Simulation summary

Cr$_{4}$Na$_{3}$F$_{12}$ in R$\bar{3}$
functional: r2SCAN+U
opposite-spin valence band edge below the VBM: 5.34 eV
spin splitting between the conduction band edges: 1.42 eV

In$_{2}$NiPd in Fm$\bar{3}$m, neutral nickel vacancy (V$_\text{Ni}$), 32 atoms per supercell, pure elements as reference
functional: r2SCAN meta-GGA
energy of formation: -0.21 eV

C$_{4}$H$_{10}$N$_{2}$ in P2$_{1}$/c
functional: r2SCAN+rVV10
E_above_hull: 122 meV/atom
cohesion energy: 4.13 eV per atom
ρ: 1.22 g/cm^3

TaCr$_{2}$Na$_{2}$Se$_{6}$ in C2/m
functional: r2SCAN meta-GGA
E_above_hull: 59 meV/atom
cohesion energy: 3.93 eV per atom
ρ: 5.30 g/cm^3
DFT+SOC formation energy: -1.001 eV per atom

CuTmGe in P6$_{3}$/mmc
functional: r2SCAN + SOC
remark: The undoped crystal's own electrons and holes change the coefficient by 10 μV/K or more up to 10²¹ per cm³ at 300 K, up to 10²¹ at 600 K and up to 10²¹ at 900 K, and the second set's often at heavier doping and lower temperature too. Those values, of which some even have their sign reversed, hang on the overlap, and on giving electrons and holes the same relaxation time. r2SCAN can close a real gap. In the DFT code and without spin-orbit coupling, HSE06 gives these bands no gap
intrinsic S at T = 300 K (DOS scattering model): 25 uV/K
intrinsic S at T = 600 K (DOS scattering model): 34 uV/K
intrinsic S at T = 900 K (DOS scattering model): 37 uV/K

LaFeNi3Cu in P-6m2
functional: r2SCAN meta-GGA
Im ε$_{inter}$ at ħω = 3 eV: 13
Im ε$_{inter}$ at ħω = 5 eV: 6.7

B2 W$_{0.5}$Mo$_{0.5}$
functional: PBEsol + SOC
energy of the highest-frequency phonon mode: 33 meV

orthorhombic Ca2Si in Pnma, electrons
functional: r2SCAN + SOC
remark: The undoped crystal's own electrons and holes change the coefficient by 10 μV/K or more up to 10¹⁸ per cm³ at 600 K and up to 10¹⁹ at 900 K, and the second set's often at heavier doping and lower temperature too. Those values hang on the gap, and on giving electrons and holes the same relaxation time. r2SCAN usually makes a gap too narrow. HSE06 gives these bands a gap of 0.71 eV
maximum power factor divided by relaxation time at 300 K with a Seebeck coefficient magnitude of at least 100 μV/K: 3.3 ×10¹⁰ W/(m K² s)
maximum power factor divided by relaxation time at 600 K with a Seebeck coefficient magnitude of at least 100 μV/K: 25 ×10¹⁰ W/(m K² s)

Sr$_{2}$LiSiO$_{4}$F in P2$_{1}$/m
functional: HSE06 hybrid DFT
high-frequency dielectric constant: 2.81
optical refractive index: 1.68
birefringence Δn: 0.035
reflectance in the transparent region below the gap: 0.064
electronic polarizability: 10.2 Å³ per formula unit

ordered Ba$_{0.75}$Ca$_{0.25}$Se in Cmmm, electron carriers
functional: r2SCAN + SOC
maximum power factor divided by relaxation time at 300 K: 9.5 ×10¹⁰ W/(m K² s)
maximum power factor divided by relaxation time at 600 K: 28 ×10¹⁰ W/(m K² s)
maximum power factor divided by relaxation time at 900 K: 52 ×10¹⁰ W/(m K² s)

Cd$_{6}$SSe$_{4}$Te in P3m1
functional: Stillinger-Weber (force field)
wavenumber of the lowest-lying optical phonon at the Brillouin zone centre (negative if imaginary): 33.12 cm-1

SnPt$_{8}$ in I4/mmm
functional: DFT (PBEsol)
volume per atom: 15.5 A^3/atom

In$_{2}$ZnLa$_{3}$ in P4/mmm
functional: r2SCAN meta-GGA
reflectivity (450 nm): 57 %
reflectivity (550 nm): 63 %
reflectivity (633 nm): 58 %
reflectivity (650 nm): 57 %

RhCoZrMg in P4mm
functional: r2SCAN meta-GGA
V$_{zz}$(Mg): -0.05 ×10²¹ V/m²
quadrupole asymmetry parameter for magnesium: 0.00
unsigned quadrupole coupling constant (QCC) of Mg: 0.232 MHz
max. NQR freq. (Mg): 0.070 MHz
V$_{zz}$(Zr): 2.31 ×10²¹ V/m²
quadrupole asymmetry parameter for zirconium: 0.00

Cs3RbV2O7 in C2/m
functional: r2SCAN meta-GGA
unsigned quadrupole coupling constant (QCC) of V: 4.60 MHz
max. NQR freq. (V): 0.977 MHz

FeB$_{4}$ in Immm
functional: r2SCAN meta-GGA
iron 3d density of states at the Fermi energy per eV per iron atom: 0.34
boron 2p density of states at the Fermi energy per eV per boron atom: 0.098